First-principles data

Crystal	Symmetry	Functional	Incompressibility [GPa]
V5W2Ir	I4/mmm	r²SCAN	259
CuPd2Se4	Fd-3m	r²SCAN	86
Y2AuSb4	P-4m2	r2SCAN+rVV10	75
La4ScZn5	P4/mmm	r²SCAN	52
Rb4ClBr3	Pm-3m	HSE	13
Bi2Te	P-3m1	r2SCAN+D4	35
Mg5HfPt6	Cmmm	r²SCAN	143
MgV4O10	P-1	r2SCAN+U	68
IrCdIn	Pmmm	r²SCAN	120
CrH2P3O10	P21/c	r2SCAN+U	38
Ge5Si3C2	Imm2	PET-OMAD-S (machine-learned potential)	104
LaY3PSbBi2	Pm	PET-MAD-S 1.6 (machine-learned potential)	55
Zr2W3Cr	R-3m	PET-OMat-S (machine-learned potential)	196
Cu3Sc3Te8	R-3m	r²SCAN	55
CaLaTeSe	R3m	PET-OMat-S (machine-learned potential)	49
CaPdAg4	F-43m	r²SCAN	85